Calculated properties

HSE06 + spin-orbit coupling predicts that n-type carriers in Li3BS3 (Pnma) has a Seebeck coefficient (1e+18 cm⁻³ doping, 600 K) of -704 μV/K, a Seebeck coefficient (1e+19 cm⁻³ doping, 600 K) of -506 μV/K, a Seebeck coefficient (1e+20 cm⁻³ doping, 600 K) of -310 μV/K and a Seebeck coefficient (1e+21 cm⁻³ doping, 600 K) of -128 μV/K.
r2SCAN+rVV10 gives KInThBr6 (P-31c) a K 3p PDOS per atom integrated over occupied states of 6.0, a potassium 3p band centre (filled states only, valence band top at zero) of -12.79 eV, an In 5s PDOS per atom integrated over occupied states of 2.0, an indium 5s band centre (filled states only, valence band top at zero) of -1.83 eV, an In 5p PDOS per atom integrated over occupied states of 0.8 and a Th 6d PDOS per atom integrated over occupied states of 2.1.